| Formula | Space group | Case | Functional | Result |
|---|---|---|---|---|
| Pb1 S1 Se2 Sn2(110) surface | I4/mmm, no. 139 | d_slab = 11.8 Å | PET-OMat-S (machine-learned potential) | surface energy 0.08 J m-2 |
| RbHg2 | Imma | - | r2SCAN | unscreened free-electron (Drude) plasma energy 3.66 eV; lowest principal unscreened plasma frequency 3.24 eV; energy of the lowest plasmon mode 1.91 eV; above-plasmon transparency window width 0.00 eV; solar absorptivity of the opaque material 56 %; luminous transmittance T_lum for a 10 nm thin film 66 % |